| Crystal | Symmetry | System | Method | Remark | Result |
|---|---|---|---|---|---|
| Na2Mo3Te3O16 | #5 | - | r²SCAN | - | bulk modulus 35 GPa |
| CdInSbSe | #160 | - | r2SCAN+rVV10 | - | electron mass (in the ab plane) 0.042 m_e; electron mass (along c) 0.076 m_e |
| O-terminated diamond (001) covered by NbN | - | - | r²SCAN | - | interface energy -4.55 J/m² |
| CsKNaCl3 | #11 | - | r2SCAN+rVV10 | - | energy above hull 38 meV/atom; cohesive energy 3.35 eV/atom; density 2.69 g/cm³ |
| PbSe (110) with a Cs2TeCl6 (110) overlayer | - | - | r2SCAN+rVV10 with HSE06 band edges | - | valence offset (film less substrate) -2.15 eV |
| LaSc3Te6 | #11 | - | r2SCAN+rVV10 | - | nearest neighbours (Sc–Te) 2.85 Å; nearest neighbours (La–Te) 3.25 Å |
| Li2C2O4 | P21/c | holes | r2SCAN + SOC | - | highest power factor over relaxation time (300 K) 30 ×10¹⁰ W/(m K² s); highest power factor over relaxation time (600 K) 31 ×10¹⁰ W/(m K² s); highest power factor over relaxation time (900 K) 28 ×10¹⁰ W/(m K² s) |
| Ba2O(SeO4) | #14 | - | r²SCAN | - | density 4.79 g/cm³; energy above competing phases 1 meV/atom; cohesive energy 4.70 eV/atom |
| Sn2NbCl8 | C2/m | - | r2SCAN+rVV10 | - | energy above hull 44 meV/atom; cohesive energy 3.56 eV/atom; density 3.33 g/cm³; formation energy with spin-orbit coupling -1.351 eV/atom |
| Nb3B2 (110) grown on TiGe2 (010) | - | - | r2SCAN+rVV10 | - | work of separation 3.61 J/m²; shortest distance across 2.60 Å; contact potential 0.121 eV |
| PtNi3 | #65 | neutral Ni antisite on the Pt site, periodic cell with 32 atoms | r²SCAN | - | mean outward shift of the defect site's first shell of neighbours -0.043 Å; largest shift of a host atom 0.080 Å |
| Ag2AlGaSTe3 | #1 | - | GGA-PBEsol | - | hole mass (harmonic mean over directions) 0.204 m_e |
| RuMo2Se4 | #2 | Mo monovacancy, atomic position 2i: 0.26, 0.46, 0.59 | r2SCAN with HSE06 band edges | further charges may be stable | transition level above valence band (-1/-2) 0.55 eV; transition level below conduction band (-1/-2) 0.37 eV |
| C2/c BiVO4(010) on Fm-3m Xe(111) | - | - | r2SCAN+rVV10 with HSE06 band edges | - | valence offset (film less substrate) 0.22 eV; conduction offset (film less substrate) -3.61 eV |
| AgScSe2 | #164 | Sc antisite on the Ag site, growth conditions most conducive to defect formation | r2SCAN with HSE06 band edges | further charges may be stable | formation energy with Fermi level in mid gap 1.41 eV |
| NiCu3Zn4 | #123 | - | r²SCAN | - | plasma frequency 7.89 eV; rms Fermi velocity 9.99 ×10⁵ m/s; resistivity times mean free path 8.47 ×10⁻¹⁶ Ω m²; lowest plasma frequency 7.46 eV; highest plasma frequency 8.68 eV; resistivity times mean free path along best axis 7.96 ×10⁻¹⁶ Ω m² |